Computed values

r2SCAN meta-GGA run on hexagonal Sc3NiRu2Sn3 (space group No. 189) finished: formation energy = -0.6 eV/atom
r2SCAN meta-GGA run on ZrCo2SiB (space group I4mm) finished: formation energy = -0.6 eV/atom